Computed values

Within r2SCAN, monoclinic Sc<sub>6</sub>GeSb<sub>2</sub>Se<sub>3</sub> (space group C2/m) is found to have a states at the Fermi level of 0.35 per eV per atom. monoclinic Zr<sub>2</sub>Ti<sub>3</sub>O<sub>5</sub> (space group C2/m) was studied in MACE-MPA-0 (machine-learned potential), where its volume equals 12 Å³/atom.